DFT results

Al2 Ga1 O6 Sc1 (P3̄m1) | SevenNet-l3i5+D3(BJ) (machine-learned potential) | unit cell volume (10 atoms): 100.9 Å³
Ag2 S2 Si1 Te2 Zn1 (Fmm2) | HSE06 | unit cell volume: 813.6 Å³ | number of atoms in the cell: 32